Calculated properties

Crystal & Space group & Theory & Result \\
\hline
CrB-type SrSi & Cmcm & PET-OMat-S (machine-learned potential) & unit-cell volume (8 atoms) 222.8 Å³; volume per atom 27.85 Å³ \\
LiBiO$_2$ & No. 11 & PBEsol+U+D3 & unit-cell volume (8 atoms) 114.0 Å³ \\
LaOs$_2$Hg$_2$C & No. 123 & PET-OMAD-S (machine-learned potential) & unit-cell volume 106.8 Å³; number of formula units Z 1 \\
Fe$_5$Sn & No. 164 & r2SCAN+rVV10 & unit-cell volume (6 atoms) 77.88 Å³ \\
enargite-type copper selenophosphate & - & r2SCAN meta-GGA & unit-cell volume (16 atoms) 325.8 Å³ \\
ZrTiS6 & Pm & r2SCAN+rVV10 & unit-cell volume 158.3 Å³; number of atoms in the cell 8 \\
ScRuAl$_5$ & No. 123 & vdW-DF2 & unit-cell volume 127.6 Å³; number of formula units Z 1 \\
Ba$_2$GaNbO$_6$ & No. 123 & MACE-MPA-0 (machine-learned potential) & unit-cell volume (Z = 1) 138.7 Å³; volume per atom 13.87 Å³ \\